Calculated properties

PET-MAD-S 1.6 (machine-learned potential) predicts that rocksalt potassium iodide has a unit cell volume (Z = 4) of 354.4 Å³ and a volume per atom of 44.30 Å³.